DFT results

formula & symmetry & theory & remark & result \\
\hline
SnZrHfSe₆ & P3m1, no. 156 & PBE+D3(BJ) & - & conventional cell volume (9 atoms) 222.8 Å³ \\
MgZnF4 & Cmmm & DFT-LDA & - & unit cell volume 128.4 Å³; number of atoms in the cell 12; volume per atom 10.70 Å³ \\
tetragonal perovskite PTO & - & DFT (PBEsol) & doubtful: it relaxed to a cell whose proportions differ from the given one's by over 8% & cell volume V 63.58 Å³; number of atoms in the cell 5 \\
LaLiRb₂H₅ & P4/nmm, no. 129 & DFT (PBE) & - & conventional cell volume 327.2 Å³; number of formula units Z 2; volume per atom 18.18 Å³ \\